Computed values

Calculations on V$_\text{Sc}$ in Sc$_2$TeSe$_2$ [Immm] (under the most favorable growth conditions for the defect) with r²SCAN+rVV10 with HSE06 band edges yield a defect formation energy at the valence band maximum (q = +3) of 2.95 eV, a defect formation energy at the valence band maximum (q = +2) of 2.80 eV, a defect formation energy at the valence band maximum (q = +1) of 2.66 eV, a defect formation energy at the valence band maximum (q = 0) of 3.08 eV, a defect formation energy at the valence band maximum (q = -1) of 3.41 eV and a defect formation energy at the valence band maximum (q = -2) of 3.51 eV.
With r²SCAN, we obtain for Tc$_2$PdCsO$_8$ [C2/m] a ⟨V$_{Bader}$⟩(Cs) of 36.3 Å³, a ⟨V$_{Bader}$⟩(Pd) of 15.7 Å³, a ⟨V$_{Bader}$⟩(Tc) of 11.7 Å³ and a ⟨V$_{Bader}$⟩(O) of 17.3 Å³.
With r²SCAN, we obtain for AuIr$_4$Ta$_5$ [P4/mmm] a ρ × λ (worst axis) of 13.3 ×10⁻¹⁶ Ω m².
With r²SCAN, we obtain for Cu$_3$YBa$_2$O$_6$F [Pmmm] a magnetic moment per atom of 0.00 μ_B/atom.